GFN1-xTB (tight binding) gives orthorhombic Al5 As1 N1 P3 (space group Imm2) a cell volume V of 389.3 Å³, a number of formula units Z of 2 and a volume per atom of 19.47 Å³.

r2SCAN meta-GGA gives hexagonal Cu3 Ni2 Sr1 (space group P6/mmm) a unit cell volume (Z = 1) of 89.04 Å³ and a volume per atom of 14.84 Å³.

DFT (PBEsol) gives LiBa4CaSi8B4O28 (space group Fmm2) a cell volume V (Z = 4) of 2440 Å³ and a volume per atom of 13.26 Å³.

r2SCAN meta-GGA predicts that orthorhombic Ag1 Hf1 K1 S1 Te2 (space group Pnma) has a cell volume V (24 atoms) of 672.5 Å³.

r2SCAN meta-GGA gives hexagonal Be1 Mn3 Si2 V3 (space group P-62m) a unit cell volume of 113.1 Å³ and a number of formula units Z of 1.

r2SCAN meta-GGA predicts that cubic Ge1 Ir1 Ti1 (space group F-43m) has a volume of the unit cell of 208.1 Å³ and a number of atoms in the cell of 12.

SG4 predicts that monoclinic Ba3 Ge2 S8 Sr1 (space group Pm) has a volume of the conventional unit cell of 365.3 Å³ and a number of formula units Z of 1.

SevenNet-l3i5 (machine-learned potential) predicts that hexagonal Cu1 Eu1 (space group P6_3/mmc) has a volume of the unit cell of 226.7 Å³ and a number of atoms in the cell of 8.

PBE+D3(BJ) gives tetragonal WS3 (tungsten trisulphide) (space group P4/nmm) a unit-cell volume of 227.2 Å³ and a number of atoms in the cell of 8.

r2SCAN meta-GGA gives tetragonal Co1 Mg2 Sc2 (space group I4/mmm) a unit cell volume of 202.8 Å³, a number of formula units Z of 2 and a volume per atom of 20.28 Å³.

optB88-vdW predicts that orthorhombic Au2 Bi1 Cs4 P1 (space group Amm2) has a volume of the conventional unit cell of 626.3 Å³, a number of formula units Z of 2 and a volume per atom of 39.14 Å³.

r2SCAN-L gives CaNiRuSi2 (space group I-4m2) a volume of the unit cell (10 atoms) of 159.8 Å³.

PET-MAD-S 1.6+D3(BJ) (machine-learned potential) predicts that monoclinic Hf4 S1 Se9 Zr1 (space group Cm) has a conventional cell volume of 748.0 Å³, a number of formula units Z of 2 and a volume per atom of 24.93 Å³.

vdW-DF3-opt1 gives monoclinic K1 Na1 O2 Zn1 (space group C2/c) a unit cell volume (20 atoms) of 297.4 Å³.

r2SCAN+D3(BJ) predicts that trigonal S4 Se6 Zr5 (space group P3m1) has a volume of the unit cell of 365.8 Å³ and a number of formula units Z of 1.

PET-OMat-S (machine-learned potential) predicts that spinel cadmium aluminum sulfide (space group Fd-3m) has a unit cell volume (56 atoms) of 1115 Å³.